Simulation summary

1. tetragonal elemental silicon (Si) (space group #122): LAK formation enthalpy 0.1 eV per atom
2. orthorhombic KCuFeSe₂ (space group #66): DFT-r2SCAN maximum atomic magnetic moment μ_max 3.29 μB, saturation magnetic polarisation Js 0.00 T, lowest energy among non-FM spin configurations, referenced to FM -26 meV per magnetic atom